Simulation summary

LiV2O5 [#62] by r2SCAN+U => paramagnetic Curie–Weiss temperature -7.2 K
RbTlCuCl4 [#11] by r2SCAN+U+rVV10 (remark: Some of its fitted couplings may be false, so none of these values can be relied on) => paramagnetic Curie–Weiss temperature -1.2 K
Rb2GdScS4 [#164] by r2SCAN+rVV10 => paramagnetic Curie–Weiss temperature -8.7 K
V2O(PO4) [#141] by r²SCAN => paramagnetic Curie–Weiss temperature 331 K
La6Sn2Ge [#38] by r²SCAN => paramagnetic Curie–Weiss temperature 41 K
BiCrSnO6 [#102] by r2SCAN+U => paramagnetic Curie–Weiss temperature -29 K
Na2Mn2S3 [#15] by r²SCAN => paramagnetic Curie–Weiss temperature -1070 K
Mg2Al3TiS8 [#166] by r²SCAN => paramagnetic Curie–Weiss temperature -10 K
Na3Ni2FeO6 [#12] by r2SCAN+U => paramagnetic Curie–Weiss temperature -17 K
Sc10Ga3Sb3 [#189] by r²SCAN => paramagnetic Curie–Weiss temperature 20 K
BaCaNiF6 [#163] by r2SCAN+U => paramagnetic Curie–Weiss temperature -0.26 K
Ba4AcIr3O12 [#12] by r²SCAN => paramagnetic Curie–Weiss temperature -27 K
Ti6CrBi2 [P-62m] by r²SCAN (remark: With all its spins parallel, the crystal lies 56 meV per spin above this order in r2SCAN, which is far more than in the model. So its spins don't follow the model, and none of these values can be relied on) => paramagnetic Curie–Weiss temperature 108 K